Computed values

1. TlAu₃O₆ (No. 12), 2D sheet, 2-layer-thick film: r2SCAN+D3(BJ) cleavage energy Ecl 0.56 J m⁻²
2. IrNiSe₄ (No. 12), 2D sheet, 2-layer-thick film: r2SCAN+D3(BJ) cleavage energy Ecl 0.75 J m⁻²
3. HfZr₃Se₈ (No. 166), 2D sheet, 3-layer-thick film: r2SCAN+D3(BJ) cleavage energy Ecl 0.34 J m⁻²
4. LiAlP2S6 (C2/c), sheet, 1 layer: r2SCAN+D3(BJ) cleavage energy Ecl 0.26 J m⁻²
5. Ca₂CdI₆ (No. 12), 2D sheet, 2-layer-thick film: HSE06+D3 cleavage energy Ecl 0.12 J m⁻²
6. Sb₄STe₅ (No. 8), 2D sheet, thickness 1 layer: r2SCAN+D4 cleavage energy Ecl 0.25 J m⁻²
7. AlBiSe (No. 11), 2D sheet, 2-layer-thick film: HSE06+D3 cleavage energy Ecl 0.19 J m⁻²
8. H₂P₂ZrO₆ (No. 147), 2D sheet, thickness 1 layer: PET-OMat-S+D3(BJ) (machine-learned potential) cleavage energy Ecl 0.40 J m⁻²
9. Ga₂SeS (No. 10), 2D sheet, 2-layer-thick film: MACE-MPA-0+D3(BJ) (machine-learned potential) cleavage energy Ecl 0.34 J m⁻²
10. InGaSeTe (No. 156), 2D sheet, thickness 1 layer: r2SCAN+D3(BJ)-ATM cleavage energy Ecl 0.22 J m⁻²
11. LaTlI (No. 164), 2D sheet, thickness 1 layer: DFT-LDA cleavage energy Ecl 0.12 J m⁻²
12. boron monoselenide (No. 164), 2D sheet, 2-layer-thick film: HSE06+D3 cleavage energy Ecl 0.23 J m⁻²